DFT results

| Compound | Functional | Remark | Result |
|---|---|---|---|
| face-centered cubic Ag (110)/rhombohedral RbLuS2 (10-14) | r²SCAN+rVV10 | this method failed a lab check: work of separation | work per unit area to separate the interface into two free surfaces 0.860 J m-2 |
| Tl (0001)/1L Bi2Se3 contact | r²SCAN+rVV10 | - | unrelaxed work of adhesion 0.515 J m-2; interlayer spacing at the contact 2.92 Å; work function Φ of the contact 3.66 eV; VL shift on addition of the two-dimensional layer 0.898 eV |